DFT results

Q: What does r2SCAN+D4 give for NbTeBr (space group C2/m)?
A: The unit cell volume is 321.8 Å³, the number of formula units Z is 4 and the volume per atom is 26.82 Å³.

Q: What does PET-MAD-S 1.6 (machine-learned potential) give for PtSn4-type IrSn₄?
A: The unit cell volume (20 atoms) is 464.0 Å³.

Q: What does rev-vdW-DF2 give for SnGe3P4 (space group C2/m)?
A: The unit cell volume is 737.2 Å³, the number of formula units Z is 4 and the volume per atom is 23.04 Å³.

Q: What does r2SCAN+rVV10 give for FeSc₂RuTe₆ (space group R3̄)?
A: The volume of the unit cell (hexagonal axes) is 6190 Å³, the number of formula units Z is 24 and the volume per atom is 25.79 Å³.

Q: What does r²SCAN give for Mg₅Ga₃ (space group Fmmm)?
A: The cell volume (32 atoms) is 618.9 Å³.

Task: estimate the PBEsol result for CaMg₂ZnN (space group P4/mmm).
Answer: unit cell volume (Z = 1) 88.43 Å³

Q: What does r²SCAN give for Ra₃Au (space group P3̄m1)?
A: The unit-cell volume (Z = 1) is 239.4 Å³ and the volume per atom is 59.85 Å³.

Q: What does optPBE-vdW give for BaTeBr (space group Immm)?
A: The volume of the unit cell is 483.5 Å³ and the number of atoms in the cell is 12.